{"compound": "ZnSnO2", "space_group": "#74", "method": "r2SCAN+D3(BJ)", "volume of the conventional unit cell [Å³]": 264.6, "number of atoms in the cell": 16}
{"compound": "Ni11Ru11Al20Te2", "space_group": "#115", "method": "DFT (r2SCAN)", "volume of the conventional unit cell (Z = 1) [Å³]": 568.9, "volume per atom [Å³]": 12.93}
{"compound": "KBiF4", "space_group": "P4/mmm", "method": "DFT (r2SCAN)", "volume of the conventional unit cell (Z = 1) [Å³]": 98.16}
{"compound": "NbRh2Zn", "space_group": "#123", "method": "DFT (r2SCAN)", "volume of the conventional unit cell (4 atoms) [Å³]": 58.12}